crystal	functional	result
R-3m Bi2Te3(0001) on R-3m KNdTe2(0001)	r2SCAN+rVV10	work of separation 0.324 J/m2; shortest distance across the interface 3.67 angstrom; interface dipole barrier 2.53 eV
fcc Th(110) on top of fcc Cu(110), coincidence cell 2	r2SCAN+rVV10	work of separation 3.02 J/m2; shortest distance across the interface 2.86 angstrom; Φ(Th) − Φ(Cu) -1.38 eV